DFT results

Task: estimate the r2SCAN result for CrCa₃O₆ [R3].
Answer: median energy of the optical transitions 2.478 eV

Task: estimate the r2SCAN result for Ni₂La₃Ge₂ [Immm] (anion: Ge).
Answer: energy of hydrolysis to GeH4 -1.97 eV per H₂O

Task: estimate the rev-vdW-DF2 result for Te₂As₂S [R3̄m] (P = 1 GPa).
Answer: lowest optical phonon at the zone centre (negative if imaginary) 52.07 cm⁻¹

Task: estimate the r2SCAN result for titanium-site bismuth in PtTi₃ [Pm3̄n] (site fraction 1/24).
Answer: density of states within about 0.4 eV of the Fermi level 1.080 states/eV per atom

Q: What does r2SCAN+rVV10 give for Cd₂CaCl₆ [R3]?
A: The nearest neighbours (Cd–Cl) is 2.60 Å and the nearest neighbours (Ca–Cl) is 2.70 Å.

Task: estimate the HSE06 with spin–orbit coupling result for holes in α-NaSbS₂.
Answer: highest power factor over relaxation time (with a coefficient of at least 100 microvolt per K, 600 K) 7.9 ×10¹⁰ W/(m K² s) and highest power factor over relaxation time (with a coefficient of at least 100 microvolt per K, 900 K) 18 ×10¹⁰ W/(m K² s)

Q: What does r2SCAN give for MgAg₂P₂S₆ [C2/c]?
A: The electron mass within layers is 0.25 m_e, the electron density of states mass is 0.91 m_e, the effective density of conduction states at 300 K is 2.2e+19 per cm³, the distance to the next conduction band is 0.00 eV, the hole mass is 1.4 m_e and the hole mass within layers is 1.0 m_e.

Task: estimate the r2SCAN+rVV10 result for CeTe2 [Immm].
Answer: nearest neighbours (Te–Te) 3.03 Å and nearest neighbours (Ce–Te) 3.12 Å

Q: What does PBEsol give for copper-site silver in quadruple perovskite Cu₃Fe₄SrO₁₂ (site fraction 1/6) (remark: doubtful)?
A: The substitution energy is 1.40 eV.

Task: estimate the r2SCAN+rVV10 result for BiSbSe₃ [Pnma].
Answer: highest phonon frequency 207 cm-1, highest longitudinal phonon frequency at gamma 207 cm-1, mean phonon frequency 108 cm-1, Debye temperature of the mean phonon frequency 207 K, widest phonon gap 0 cm-1 and zero point energy 20.1 meV/atom

Q: What does r2SCAN+rVV10 give for TiN(001) on TiO2(001) (anatase structure) (remark: this method failed a lab check: a work of adhesion's change between two substrates)?
A: The work of separation is 1.45 J/m², the work of adhesion (at most twice the metal's surface energy) is 1.45 J/m² and the contact angle is 101 degrees.

Task: estimate the r2SCAN result for Hf₃GeB [Cmcm].
Answer: electrons per atom (filled shells, B 2p) 2.6 and band centre from the Fermi level (filled shells, B 2p) -2.24 eV

Task: estimate the r2SCAN result for MnCu14Al [Amm2].
Answer: net magnetic moment 0.00 μB/atom

Q: What does r2SCAN give for IrHf₂Ge [P2₁/m]?
A: The states at the Fermi level per eV per atom of its element (Hf 5d) is 0.84, the states at the Fermi level per eV per atom of its element (Ir 5d) is 0.30, the states at the Fermi level per eV per atom of its element (Ge 4s) is 0.014 and the states at the Fermi level per eV per atom of its element (Ge 4p) is 0.29.

Q: What does PET-OMAD-S (machine-learned potential) give for SnAg₂BeTe₄ [I4̄2m]?
A: The lowest optical phonon at the zone centre (negative if imaginary) is 41.63 cm⁻¹.

Q: What does r2SCAN+rVV10 give for MoV₂TiN₂ [Imm2] (remark: doubtful: it includes the strain energy of another functional's geometry)?
A: The formation energy is -0.99 eV/atom.